Simulation summary

triclinic CoSi15(CN2)8N16 (P1) was studied in r²SCAN, where its unit cell volume equals 734.7 Å³ and its number of atoms in the cell equals 56.
rhombohedral ScZrNi2Sn2 (R3m) was studied in r²SCAN, where its unit cell volume (hexagonal axes, 18 atoms) equals 345.1 Å³ and its volume per atom equals 19.17 Å³.